{"compound": "CaTaN2", "space_group": "Fd-3m", "system": "compare: mixture", "method": "LDA against the same mixture relaxed again", "ΔE_LDA vs. competing-phase mixture [meV per atom]": -64}
{"compound": "Sc3RhC4", "space_group": "C2/m", "system": "compare: mixture", "method": "LDA against the same mixture relaxed again", "ΔE_LDA vs. competing-phase mixture [meV per atom]": -72}